First-principles data

- Ta2S3 [No. 182], Sb_{Ta} center (site 1 of 3), on 1 of 24 sublattice sites: HSE06 hybrid DFT D(E) averaged from about 0.4 eV below to about 0.4 eV above EF 0.332 states/eV per atom
- zeta phase FeZn13: HSE12s D(E) averaged from about 0.4 eV below to about 0.4 eV above EF 0.199 states/eV per atom
- SrCa2Ga2 [No. 139], Ta_{Sr} center, on 1 of 5 sublattice sites: optB88-vdW D(E) averaged from about 0.4 eV below to about 0.4 eV above EF 0.790 states/eV per atom
- A15 V3Al, In_{Al} center, 12.5% In-doped: r2SCAN+D3(BJ) D(E) averaged from about 0.4 eV below to about 0.4 eV above EF 1.349 states/eV per atom
- Y8Bi3SbTe4 [No. 166], Se_{Te} center (site 1 of 2), on 1 of 8 sublattice sites: DFT (PBEsol) D(E) averaged from about 0.4 eV below to about 0.4 eV above EF 0.411 states/eV per atom
- Ti2Pt3S4Se6 [No. 156], pressure: 2 GPa: mBEEF D(E) averaged from about 0.4 eV below to about 0.4 eV above EF 0.289 states/eV per atom
- NbMoAl2 [No. 99]: HSE06 hybrid DFT D(E) averaged from about 0.4 eV below to about 0.4 eV above EF 0.495 states/eV per atom, formation energy referenced to the P4/nmm phases of MoAl and NbAl -2.873 meV per atom
- Mg3Au2Zn4 [C2/m], Cd substituting for Zn (next to 2 Au, 6 Mg and 2 Zn), 1 in 16: r2SCAN+SOC D(E) averaged from about 0.4 eV below to about 0.4 eV above EF 0.247 states/eV per atom
- MnAsS4, neutral Mn vacancy in a sheet, 36-atom cell: DFT (PBEsol) D(E) averaged from about 0.4 eV below to about 0.4 eV above EF 0.346 states/eV per atom, spin polarisation in the vicinity of the Fermi level -17.97 %, net μ_spin per cell 8.9 μB, highest spin magnetic moment among all atomic sites 2.396 μB
- LuNi4Cd [No. 216], neutral V_{Ni} center, supercell of 24 atoms: DFT (PBEsol) D(E) averaged from about 0.4 eV below to about 0.4 eV above EF 0.916 states/eV per atom
- Ca2PtAu [No. 225], Y_{Ca} center, on 1 of 16 sublattice sites: r2SCAN+SOC D(E) averaged from about 0.4 eV below to about 0.4 eV above EF 0.476 states/eV per atom
- TaNiPt [No. 12]: BLYP (remark: doubtful: the average over energy may be far from the value at the Fermi level itself, and can even change the other way) D(E) averaged from about 0.4 eV below to about 0.4 eV above EF 0.489 states/eV per atom